r²SCAN predicts that SbRh3 (space group Pm-3m) ((001)-plane biaxial strain: -2.4%) has a lowest zone-center optical phonon frequency (negative if imaginary) of 111.9 cm-1.